DFT-LDA gives rhombohedral PbCdTe2 in R3m a cell volume V (hexagonal axes, 12 atoms) of 459.0 Å³.
SCAN+rVV10 gives Li2InGaTe4 in I-4 a unit cell volume of 496.7 Å³ and a number of formula units Z of 2.
WC gives GeSi9 in R3m a unit-cell volume (hexagonal axes) of 617.2 Å³ and a number of formula units Z of 3.
MACE-MPA-0+D3(BJ) (machine-learned potential) gives InSbO3 in R-3 a volume of the conventional unit cell (hexagonal axes) of 505.6 Å³, a number of formula units Z of 6 and a volume per atom of 16.85 Å³.
DFT (PBEsol) predicts that hexagonal TiMoMgC in P6_3mc has a conventional cell volume of 115.8 Å³ and a number of formula units Z of 2.
PET-MAD-S 1.6+D3(BJ) (machine-learned potential) gives B3 beryllium selenide a volume of the unit cell (8 atoms) of 135.3 Å³.
r2SCAN meta-GGA gives vaterite-type yttrium orthoborate in C2/c a unit cell volume of 654.0 Å³, a number of atoms in the cell of 60 and a volume per atom of 10.90 Å³.
HSE06 hybrid DFT predicts that tetragonal BaMgCu in P4/nmm has a unit cell volume of 189.7 Å³ and a number of atoms in the cell of 6.
HSE06 hybrid DFT gives rhombohedral caesium triiodide in R-3m a unit cell volume (hexagonal axes) of 913.4 Å³ and a number of atoms in the cell of 12.
DFT (PBEsol) predicts that tetragonal SrRhSn in P4/nmm has a volume of the unit cell (6 atoms) of 150.1 Å³.
r²SCAN+rVV10 predicts that SrTeSe3 in P212121 has a unit cell volume of 550.2 Å³ and a number of atoms in the cell of 20.
PET-OMat-S+D3(BJ) (machine-learned potential) predicts that monoclinic ordered GaP0.375As0.5Sb0.125 in Pm has a cell volume of 360.8 Å³, a number of atoms in the cell of 16 and a volume per atom of 22.55 Å³.
r2SCAN meta-GGA gives cubic ScCu5 in F-43m a conventional cell volume of 316.6 Å³ and a number of formula units Z of 4.
PET-OMAD-S (machine-learned potential) gives monoclinic BeCuInSe3 in Cm a volume of the unit cell (Z = 2) of 256.8 Å³.
r2SCAN meta-GGA gives tetragonal MgHfN2 in I4_1/amd a unit cell volume (Z = 4) of 178.2 Å³.
r²SCAN+U gives triclinic Sr16FeSc7W8O48 in P-1 a unit cell volume (Z = 1) of 1035 Å³ and a volume per atom of 12.94 Å³.
DFT (PBEsol) gives orthorhombic ordered Si0.125Ge0.875 in Pmm2 a conventional cell volume (8 atoms) of 179.3 Å³.
PET-MAD-S 1.6 (machine-learned potential) gives tetragonal Hf5Rh4Cu in P4/mmm a unit cell volume of 172.0 Å³ and a number of atoms in the cell of 10.
r²SCAN+rVV10 gives triclinic Ag2RuCl6 in P-1 a conventional cell volume of 198.4 Å³, a number of formula units Z of 1 and a volume per atom of 22.04 Å³.
r2SCAN meta-GGA gives hexagonal iron gallium telluride in P6_3/mmc a unit cell volume (12 atoms) of 247.1 Å³.
r2SCAN meta-GGA gives SrSm4S5F5 in I4/mmm a volume of the conventional unit cell of 1068 Å³ and a number of atoms in the cell of 60.
PET-OMat-S (machine-learned potential) gives chalcopyrite copper indium selenide a volume of the conventional unit cell (16 atoms) of 405.7 Å³ and a volume per atom of 25.36 Å³.
r2SCAN meta-GGA predicts that trigonal MgZn4S5 in P3m1 has a volume of the conventional unit cell of 403.8 Å³ and a number of formula units Z of 2.
optPBE-vdW gives trigonal ordered GaTe0.75Se0.25 in P3m1 a unit cell volume of 246.9 Å³ and a number of atoms in the cell of 8.
r²SCAN+rVV10 predicts that Sr2PaN3 in Fddd has a cell volume of 1647 Å³, a number of atoms in the cell of 96 and a volume per atom of 17.16 Å³.
DFT (PBEsol) gives BiVH6 in R-3 a cell volume (hexagonal axes) of 240.0 Å³, a number of formula units Z of 3 and a volume per atom of 10.00 Å³.
HSE06 hybrid DFT predicts that triclinic Ba7La16Cu4Pt4VO40 in P1 has a unit cell volume (72 atoms) of 1117 Å³.
rev-vdW-DF2 predicts that rhombohedral MgSbSe3 in R-3 has a unit cell volume (hexagonal axes, Z = 6) of 798.6 Å³.
r2SCAN meta-GGA predicts that Sn2SiGe3 in P3m1 has a volume of the unit cell (Z = 1) of 157.2 Å³ and a volume per atom of 26.21 Å³.
DFT (PBEsol) predicts that tetragonal Y6Pd4MgGa in I4/mmm has a conventional cell volume (Z = 2) of 523.3 Å³.
r2SCAN meta-GGA gives orthorhombic Ca7CuPt24O48 in Cmmm a volume of the conventional unit cell (Z = 2) of 1885 Å³.
r²SCAN+D3(BJ) predicts that hexagonal ytterbium in P6_3/mmc has a unit-cell volume of 77.36 Å³, a number of atoms in the cell of 2 and a volume per atom of 38.68 Å³.